DFT results

r²SCAN run on Y8C3O2 (C2/m, no. 12) finished: shear modulus = 54.0 GPa, Young's modulus = 134 GPa, Poisson ratio = 0.24, density = 5.03 g/cm³, hydrostatic bulk modulus = 84.7 GPa, universal anisotropy index = 0.48
r²SCAN run on Ba4IrO6 (R-3c) finished: shear modulus = 38 GPa, Young's modulus = 99 GPa